DFT results

When monoclinic magnesium chromium titanium nitride Mg2CrTiN4 (P2/m) is calculated with r²SCAN, the volume magnetization μ0M is 0.31 T and the spin polarisation at the Fermi level is 100 %. When tetragonal intermetallic CoIr3 (P4/mmm) is calculated with r²SCAN, the volume magnetization μ0M is 0.44 T and the spin polarisation at the Fermi level is -26 %. When orthorhombic GaLa4NTe (Cmcm) is calculated with r2SCAN+rVV10, the volume magnetization μ0M is 0.034 T and the spin polarisation at the Fermi level is 1 %. When WMnRhIr (Pmmm) is calculated with r²SCAN, the volume magnetization μ0M is 0.42 T and the spin polarisation at the Fermi level is -2 %. We ran r2SCAN+U on Fr2NiMnF6 (R3m) and found that its volume magnetization μ0M is 0.13 T. When monoclinic lanthanum phosphide La6P5 (C2/m) is calculated with r2SCAN+rVV10, the volume magnetization μ0M is 0.038 T and the spin polarisation at the Fermi level is -8 %. We ran r²SCAN on SrAgCu2F8 (I-4) and found that its volume magnetization μ0M is 0.075 T and its spin polarisation at the Fermi level is 100 %. When monoclinic Cl6Se2Tl (C2/c) is calculated with r2SCAN+rVV10, the volume magnetization μ0M is 0.043 T and the spin polarisation at the Fermi level is -96 %. We ran r²SCAN on hexagonal strontium rhodium nitride Sr3RhN3 (P63/m) and found that its volume magnetization μ0M is 0.074 T and its spin polarisation at the Fermi level is -68 %. When orthorhombic gadolinium osmium boride Gd2OsB6 (Pbam) is calculated with r²SCAN, the volume magnetization μ0M is 1.66 T and the spin polarisation at the Fermi level is 64 %. We ran r2SCAN+rVV10 on Cr2TiTe4 (C2/m) and found that its volume magnetization μ0M is 0.53 T and its spin polarisation at the Fermi level is 100 %. We ran r²SCAN on rhombohedral platinum scandium chloride PtSc7Cl12 (R-3) and found that its volume magnetization μ0M is 0.024 T. When Li4Fe2Cr3Ti3O16 (P1) is calculated with r2SCAN+U, the volume magnetization μ0M is 0.083 T. We ran r²SCAN on orthorhombic intermetallic Fe14RuIr (Cmmm) and found that its volume magnetization μ0M is 2.37 T and its spin polarisation at the Fermi level is -38 %. Measurements on Ni0.6Co0.4 (alloy, fcc, Fm-3m) find a saturation magnetisation of 1.16 T. We ran r²SCAN on rhombohedral intermetallic Co2Ni3 (R-3m) and found that its volume magnetization μ0M is 1.29 T and its spin polarisation at the Fermi level is -72 %. We ran r²SCAN on Mn23B6 (Fm-3m) and found that its volume magnetization μ0M is 0.24 T and its spin polarisation at the Fermi level is -35 %. We ran r²SCAN on Rb2Cd3ScF12 (R-3m) and found that its volume magnetization μ0M is 0.033 T and its spin polarisation at the Fermi level is -41 %. When YbVO3 (P-1) is calculated with r2SCAN+U, the volume magnetization μ0M is 0.21 T and the spin polarisation at the Fermi level is 100 %. When rhombohedral intermetallic Ba8CuAu3 (R-3m) is calculated with r2SCAN+rVV10, the volume magnetization μ0M is 0.015 T and the spin polarisation at the Fermi level is 5 %. When Na2CeUS4 (P2/m) is calculated with r²SCAN, the volume magnetization μ0M is 0.24 T. We ran r2SCAN+rVV10 on KGaPaCl6 (P-31c) and found that its volume magnetization μ0M is 0.040 T. We ran r2SCAN+rVV10 on cubic thorium antimonide ThSb (Pm-3m) and found that its volume magnetization μ0M is 0.14 T and its spin polarisation at the Fermi level is -3 %. We ran r²SCAN on monoclinic iron palladium silicide Fe2Pd8Si (C2/m) and found that its volume magnetization μ0M is 0.60 T and its spin polarisation at the Fermi level is -45 %. We ran r2SCAN+U on monoclinic silver magnesium nickel chloride AgMgNiCl6 (C2/c) and found that its volume magnetization μ0M is 0.060 T and its spin polarisation at the Fermi level is 96 %. When monoclinic Co3O16P4V (Pm) is calculated with r2SCAN+U, the volume magnetization μ0M is 0.087 T. We ran r2SCAN+U on CaLa2CoO6 (P-1) and found that its volume magnetization μ0M is 0.091 T. When ScTiCo2 (P4/mmm) is calculated with r²SCAN, the volume magnetization μ0M is 0.22 T and the spin polarisation at the Fermi level is 62 %. We ran r2SCAN+U on monoclinic rubidium lead neptunium iodide RbPb2NpI8 (P2/m) and found that its volume magnetization μ0M is 0.081 T. When monoclinic intermetallic Y4RuZn (C2/c) is calculated with r²SCAN, the volume magnetization μ0M is 0.017 T and the spin polarisation at the Fermi level is 5 %. We ran r²SCAN on tetragonal intermetallic Sc4ZrCo5 (P4/mmm) and found that its volume magnetization μ0M is 0.13 T and its spin polarisation at the Fermi level is 31 %. When cubic rubidium sodium tungsten fluoride Rb2NaWF6 (Fm-3m) is calculated with r2SCAN+U, the volume magnetization μ0M is 0.22 T. We ran r²SCAN on triclinic lithium neptunium molybdenum oxide Li2NpMo2O10 (P-1) and found that its volume magnetization μ0M is 0.052 T.